Simulation summary

[r²SCAN] Cu2InBS4 (I-4): fixed-lattice dE_CBM/dT at 300 K = -0.22 meV/K, CBM ZPR (fixed lattice) = -49 meV, CB edge energy shift ΔE_c at 300 K excluding lattice expansion = -91 meV